Computed values

Q: What does r2SCAN meta-GGA give for Chevrel-phase LaMo₆S₈?
A: The average volume of lanthanum atoms by Bader partitioning is 21.3 Å^3, the average volume of molybdenum atoms by Bader partitioning is 13.3 Å^3 and the average volume of sulfur atoms by Bader partitioning is 22.6 Å^3.

Task: estimate the r2SCAN meta-GGA result for Ba₅(BO₃)₃Br [C222₁].
Answer: average volume of barium atoms by Bader partitioning 24.6 Å^3, average volume of boron atoms by Bader partitioning 1.8 Å^3, average volume of oxygen atoms by Bader partitioning 16.8 Å^3 and average volume of bromine atoms by Bader partitioning 35.4 Å^3

Task: estimate the r2SCAN meta-GGA result for Y₅GeS₅ [C2/m].
Answer: average volume of yttrium atoms by Bader partitioning 15.1 Å^3, average volume of germanium atoms by Bader partitioning 32.8 Å^3 and average volume of sulfur atoms by Bader partitioning 31.0 Å^3

Task: estimate the r²SCAN+U+rVV10 result for CsCuFe₂I₈ [C2/m].
Answer: average volume of cesium atoms by Bader partitioning 41.2 Å^3, average volume of copper atoms by Bader partitioning 13.9 Å^3, average volume of iron atoms by Bader partitioning 14.4 Å^3 and average volume of iodine atoms by Bader partitioning 47.5 Å^3

Task: estimate the r²SCAN+U result for suzukiite (BaVSi₂O₇).
Answer: average volume of barium atoms by Bader partitioning 22.7 Å^3, average volume of vanadium atoms by Bader partitioning 8.2 Å^3, average volume of silicon atoms by Bader partitioning 2.7 Å^3 and average volume of oxygen atoms by Bader partitioning 15.6 Å^3

Q: What does r2SCAN meta-GGA give for TiMn₃Ir₂Al₂ [P4̄m2]?
A: The average volume of titanium atoms by Bader partitioning is 9.3 Å^3, the average volume of manganese atoms by Bader partitioning is 12.3 Å^3, the average volume of iridium atoms by Bader partitioning is 26.6 Å^3 and the average volume of aluminum atoms by Bader partitioning is 6.7 Å^3.

Q: What does r²SCAN+rVV10 give for Pb3SnBr6Cl2 [C2/m]?
A: The average volume of lead atoms by Bader partitioning is 25.1 Å^3, the average volume of tin atoms by Bader partitioning is 23.3 Å^3, the average volume of bromine atoms by Bader partitioning is 39.9 Å^3 and the average volume of chlorine atoms by Bader partitioning is 35.1 Å^3.

Task: estimate the r2SCAN meta-GGA result for Y₆Fe₂Al [Immm].
Answer: average volume of yttrium atoms by Bader partitioning 22.1 Å^3, average volume of iron atoms by Bader partitioning 28.7 Å^3 and average volume of aluminum atoms by Bader partitioning 42.7 Å^3

Task: estimate the r²SCAN+U result for CaLaMo2O8 [I-4].
Answer: average volume of calcium atoms by Bader partitioning 11.9 Å^3, average volume of lanthanum atoms by Bader partitioning 17.4 Å^3, average volume of molybdenum atoms by Bader partitioning 10.4 Å^3 and average volume of oxygen atoms by Bader partitioning 14.2 Å^3

Q: What does r2SCAN meta-GGA give for CaAgAu₂ [Pmmn]?
A: The average volume of calcium atoms by Bader partitioning is 12.4 Å^3, the average volume of silver atoms by Bader partitioning is 19.4 Å^3 and the average volume of gold atoms by Bader partitioning is 24.5 Å^3.

Task: estimate the r2SCAN meta-GGA result for Er2Ni3B6 [Cmmm].
Answer: average volume of erbium atoms by Bader partitioning 13.0 Å^3, average volume of nickel atoms by Bader partitioning 11.2 Å^3 and average volume of boron atoms by Bader partitioning 8.9 Å^3

Task: estimate the r2SCAN meta-GGA result for TlZnCrSe₃ [P2₁/m].
Answer: average volume of thallium atoms by Bader partitioning 31.3 Å^3, average volume of zinc atoms by Bader partitioning 13.0 Å^3, average volume of chromium atoms by Bader partitioning 11.2 Å^3 and average volume of selenium atoms by Bader partitioning 30.1 Å^3

Q: What does r2SCAN meta-GGA give for FeCo₅Ni₁₂ [Cmmm]?
A: The average volume of iron atoms by Bader partitioning is 10.1 Å^3, the average volume of cobalt atoms by Bader partitioning is 10.4 Å^3 and the average volume of nickel atoms by Bader partitioning is 10.8 Å^3.

Q: What does r²SCAN+rVV10 give for C₅H₆MnN₈ [Fdd2]?
A: The average volume of manganese atoms by Bader partitioning is 10.0 Å^3, the average volume of carbon atoms by Bader partitioning is 9.5 Å^3, the average volume of nitrogen atoms by Bader partitioning is 14.3 Å^3 and the average volume of hydrogen atoms by Bader partitioning is 6.0 Å^3.

Q: What does r²SCAN+rVV10 give for RbAgCeBr₆ [P3̄1c]?
A: The average volume of rubidium atoms by Bader partitioning is 29.4 Å^3, the average volume of silver atoms by Bader partitioning is 19.7 Å^3, the average volume of cerium atoms by Bader partitioning is 18.9 Å^3 and the average volume of bromine atoms by Bader partitioning is 41.1 Å^3.

Q: What does r2SCAN meta-GGA give for Sr₃Si₂B₆O₁₆ [P1̄]?
A: The average volume of strontium atoms by Bader partitioning is 16.5 Å^3, the average volume of silicon atoms by Bader partitioning is 2.7 Å^3, the average volume of boron atoms by Bader partitioning is 1.3 Å^3 and the average volume of oxygen atoms by Bader partitioning is 14.0 Å^3.

Q: What does r2SCAN meta-GGA give for Hf₄Ru₃Ir [I4/mmm]?
A: The average volume of hafnium atoms by Bader partitioning is 12.7 Å^3, the average volume of ruthenium atoms by Bader partitioning is 20.6 Å^3 and the average volume of iridium atoms by Bader partitioning is 23.2 Å^3.

Task: estimate the r2SCAN meta-GGA result for PdPtBi2 [P-3m1].
Answer: average volume of palladium atoms by Bader partitioning 19.6 Å^3, average volume of platinum atoms by Bader partitioning 22.7 Å^3 and average volume of bismuth atoms by Bader partitioning 24.5 Å^3

Task: estimate the r2SCAN meta-GGA result for Sr₂CaAu₂ [P4/mbm].
Answer: average volume of strontium atoms by Bader partitioning 21.8 Å^3, average volume of calcium atoms by Bader partitioning 25.8 Å^3 and average volume of gold atoms by Bader partitioning 41.8 Å^3

Q: What does r2SCAN meta-GGA give for CaZrFe₂Si₂C [Cm]?
A: The average volume of calcium atoms by Bader partitioning is 12.0 Å^3, the average volume of zirconium atoms by Bader partitioning is 14.5 Å^3, the average volume of iron atoms by Bader partitioning is 13.2 Å^3, the average volume of silicon atoms by Bader partitioning is 18.7 Å^3 and the average volume of carbon atoms by Bader partitioning is 13.1 Å^3.

Q: What does r2SCAN meta-GGA give for BaRh5Sb2 [Immm]?
A: The average volume of barium atoms by Bader partitioning is 23.8 Å^3, the average volume of rhodium atoms by Bader partitioning is 18.9 Å^3 and the average volume of antimony atoms by Bader partitioning is 18.5 Å^3.

Q: What does r2SCAN meta-GGA give for half-Heusler ZrIrSb?
A: The average volume of zirconium atoms by Bader partitioning is 14.3 Å^3, the average volume of iridium atoms by Bader partitioning is 25.0 Å^3 and the average volume of antimony atoms by Bader partitioning is 24.1 Å^3.

Task: estimate the r2SCAN meta-GGA result for kesterite Cu₂MgSnSe₄.
Answer: average volume of copper atoms by Bader partitioning 15.6 Å^3, average volume of magnesium atoms by Bader partitioning 6.9 Å^3, average volume of tin atoms by Bader partitioning 22.0 Å^3 and average volume of selenium atoms by Bader partitioning 33.0 Å^3

Task: estimate the r2SCAN meta-GGA result for NdCo₄B [P6/mmm].
Answer: average volume of neodymium atoms by Bader partitioning 17.3 Å^3, average volume of cobalt atoms by Bader partitioning 12.7 Å^3 and average volume of boron atoms by Bader partitioning 8.5 Å^3

Q: What does r2SCAN meta-GGA give for ScNi2Sn [P63/mmc]?
A: The average volume of scandium atoms by Bader partitioning is 10.8 Å^3, the average volume of nickel atoms by Bader partitioning is 15.8 Å^3 and the average volume of tin atoms by Bader partitioning is 20.6 Å^3.

Task: estimate the r2SCAN meta-GGA result for Ba₂InAlO₅ [Imma].
Answer: average volume of barium atoms by Bader partitioning 23.2 Å^3, average volume of indium atoms by Bader partitioning 11.4 Å^3, average volume of aluminum atoms by Bader partitioning 3.6 Å^3 and average volume of oxygen atoms by Bader partitioning 15.3 Å^3

Task: estimate the r2SCAN meta-GGA result for Nb₅Au₄Si₄ [I4/m].
Answer: average volume of niobium atoms by Bader partitioning 15.1 Å^3, average volume of gold atoms by Bader partitioning 19.7 Å^3 and average volume of silicon atoms by Bader partitioning 14.5 Å^3

Task: estimate the r2SCAN meta-GGA result for La5Ga2Ge5 [C2/m].
Answer: average volume of lanthanum atoms by Bader partitioning 24.1 Å^3, average volume of gallium atoms by Bader partitioning 20.9 Å^3 and average volume of germanium atoms by Bader partitioning 28.9 Å^3

Q: What does r2SCAN meta-GGA give for Ca₁₂MgZn₆ [Im3̄]?
A: The average volume of calcium atoms by Bader partitioning is 19.9 Å^3, the average volume of magnesium atoms by Bader partitioning is 85.4 Å^3 and the average volume of zinc atoms by Bader partitioning is 45.3 Å^3.

Q: What does r2SCAN meta-GGA give for NbAs [Cmcm]?
A: The average volume of niobium atoms by Bader partitioning is 14.8 Å^3 and the average volume of arsenic atoms by Bader partitioning is 19.6 Å^3.

Q: What does r2SCAN meta-GGA give for Ca₂MgGa₆ [P3̄m1]?
A: The average volume of calcium atoms by Bader partitioning is 14.7 Å^3, the average volume of magnesium atoms by Bader partitioning is 7.2 Å^3 and the average volume of gallium atoms by Bader partitioning is 24.4 Å^3.

Q: What does r²SCAN+rVV10 give for Sr2LaYSe4 [P2/m]?
A: The average volume of strontium atoms by Bader partitioning is 19.2 Å^3, the average volume of lanthanum atoms by Bader partitioning is 23.2 Å^3, the average volume of yttrium atoms by Bader partitioning is 16.8 Å^3 and the average volume of selenium atoms by Bader partitioning is 35.9 Å^3.